{"formula": "Sc0.5Y1.5Si2O7", "sg": "#12", "case": "disordered solid solution", "xc": "r²SCAN", "ΔEf [eV/atom]": -3.48}
{"formula": "SrMg7Zn5", "sg": "#44", "xc": "r²SCAN", "ΔEf [eV/atom]": -0.13}
{"formula": "V3Sb4", "sg": "#12", "xc": "r2SCAN+rVV10", "ΔEf [eV/atom]": -0.12}
{"formula": "GdScS3", "sg": "#62", "xc": "r2SCAN+rVV10", "ΔEf [eV/atom]": -2.31}
{"formula": "Ti(TeO3)2", "sg": "P21/c", "xc": "r²SCAN", "ΔEf [eV/atom]": -1.81}
{"formula": "NaCu3Ti4O12", "sg": "#2", "xc": "r²SCAN", "ΔEf [eV/atom]": -2.32}
{"formula": "Co2Ag", "sg": "#139", "xc": "vdW-DF-cx", "ΔEf [eV/atom]": 0.29}
{"formula": "Na3Os4O12", "sg": "Im-3", "xc": "r²SCAN", "ΔEf [eV/atom]": -1.35}
{"formula": "BaSi2", "sg": "#212", "xc": "HSE", "ΔEf [eV/atom]": -0.39, "measured": "BaSi2 (Pnma): formation enthalpy -36.6 kcal/mol (298 K)"}
{"formula": "K2AgVS4", "sg": "#70", "xc": "HSE06+D3", "ΔEf [eV/atom]": -1.04}
{"formula": "HfNb2C", "sg": "#65", "xc": "HSE", "remark": "doubtful: it includes the strain energy of another functional's geometry", "ΔEf [eV/atom]": -0.50}
{"formula": "CsMnP2Se7", "sg": "#5", "xc": "r2SCAN+rVV10", "ΔEf [eV/atom]": -0.51}
{"formula": "ErFe4B", "sg": "#191", "xc": "r²SCAN", "ΔEf [eV/atom]": -0.20}
{"formula": "YTiSi", "sg": "#62", "xc": "r²SCAN", "ΔEf [eV/atom]": -0.69}
{"formula": "TiNbMoZn", "sg": "#99", "xc": "HSE", "ΔEf [eV/atom]": -0.14}
{"formula": "Ga4AlBAs4Sb2", "sg": "#8", "xc": "r²SCAN", "ΔEf [eV/atom]": -0.26}